Simulation summary

Task: estimate the PBEsol+DMFT result for hexagonal ordered Zr1.5Ti1.5Ga (P-6m2) (fixed Zr3Ti3Sn2 cell).
Answer: electronic specific heat coefficient Cel/T 10.324 mJ/(mol K²)